Simulation summary

Within DFT (LDA), Pb_{In} in SnIn₂Zr₅ (I4/mcm) (1-in-8 replacement) is found to have a density of states within about 0.4 eV of the Fermi energy of 1.140 states/eV per atom.